Formula; Space group; Functional; Result
C2Hf4SZn; P-6m2; r2SCAN; "volume of the conventional unit cell (8 atoms) 124.9 Å³; volume per atom 15.61 Å³"
VOF2·H2O; Imm2; r2SCAN+rVV10; cell volume (14 atoms) 152.7 Å³
HgSe2Te2Zn3; Amm2; HSE06; "unit-cell volume 440.1 Å³; number of formula units Z 2; volume per atom 27.50 Å³"
InLaMgSc; F-43m; PBEsol; unit cell volume (16 atoms) 410.2 Å³
Al5As6Ga; C222; PET-MAD-S 1.6+D3(BJ) (machine-learned potential); "volume of the unit cell 541.5 Å³; number of formula units Z 2"
Nb4O13Tl4; F-43m; r2SCAN; "unit cell volume 1201 Å³; number of atoms in the cell 84; volume per atom 14.30 Å³"
Be2NaRbSb2; P-3m1; r2SCAN; "unit cell volume 158.2 Å³; number of atoms in the cell 6"
neptunium monophosphide; P6_3/mmc; AM05; "cell volume V 83.52 Å³; number of atoms in the cell 4; volume per atom 20.88 Å³"